DFT results

* tetragonal Al2IrRhFe2Ti2 in P-4m2, (100) surface, TiFeIrAl termination above TiFeRhAl, from the bulk band edges: r2SCAN CBM depth below vacuum 4.17 eV
* rhombohedral GaAl2Lu2N5 in R-3m, -3.6% uniaxial strain along [1-100], other dimensions held: PBE0 theoretical minimum direct band gap 3.498 eV
* LiAcI4 in C2/m: r2SCAN+rVV10 valence-band density-of-states effective mass 3.1 m₀, 300 K effective density of valence-band states NV 1.4e+20 cm^-3, ΔE(VB1–VB2) 0.25 eV
* MgAl2(PO4)3 in Cc: HSE06 theoretical band gap 0.11 eV
* tetragonal MgCuF4 in I4/mcm: r2SCAN+U average partial charge on copper by Bader partitioning 1.43 e, average partial charge on magnesium by Bader partitioning 1.82 e, average partial charge on fluorine by Bader partitioning -0.81 e
* tetragonal PdRuLa2 in P4/mmm: r2SCAN average partial charge on lanthanum by Bader partitioning 1.29 e, average partial charge on ruthenium by Bader partitioning -1.39 e, average partial charge on palladium by Bader partitioning -1.19 e
* La2Ru2Zn2C in C2/m: r2SCAN plasma frequency ωp 3.36 eV, root mean square (RMS) electron velocity on the Fermi surface 3.77 ×10⁵ m/s, figure of merit ρ0λ 17.2 ×10⁻¹⁶ Ω m², minimum plasma frequency 2.58 eV, maximum plasma frequency 3.93 eV, electrical resistivity times electron mean free path (ρ·λ) for transport along the best axis 12.5 ×10⁻¹⁶ Ω m²
* orthorhombic Pu in Fddd, +2.4% biaxial strain in the (010) plane: PBEsol near-Fermi-level density of states (DOS, window half-width ≈ 0.2 eV) 2.068 states/eV per atom, mean Fermi velocity ⟨vF⟩ 2.472 10⁵ m/s, energy difference ΔE with respect to the unstrained lattice 24.62 meV per atom, mean in-plane stress (negative in compression) 9.512 GPa
* α-CO, -2.4% uniaxial strain along [001]: HSE06+D3 (remark: doubtful: the cells may differ in a second way, such as a distortion that only some of them made, so their differences needn't come from the stated change) theoretical band gap 7.98 eV
* monoclinic SnSe in P21/m, at 300 K: r2SCAN+rVV10 force from third-order IFCs as % of that from second-order IFCs at classical thermal displacements 24, four-phonon scattering as a percentage of all scattering of heat-carrying phonons 15, wave-like tunneling share of κL in percent 7
* MnPd4Au4 in I4/mmm: r2SCAN net magnetic moment μ 0.51 μ_B/atom
* monoclinic PuNp2Sr3N6 in C2/m: r2SCAN magnitude of the Np spin magnetic moment with spin-orbit coupling 2.39 Bohr magnetons, magnitude of the Pu spin magnetic moment with spin-orbit coupling 3.76 Bohr magnetons, magnitude of the N spin magnetic moment with spin-orbit coupling 0.15 Bohr magnetons, total spin moment M_spin with spin–orbit coupling (SOC) 9.58 μB per formula unit